Within G0W0 with the Bethe-Salpeter equation (from r²SCAN), triclinic In₂O(PO₄) [P1̄] (remark: estimated for the indirect exciton, with the direct one at 3.73 eV) is found to have a calculated optical gap by G0W0 and the Bethe-Salpeter equation of 3.53 eV.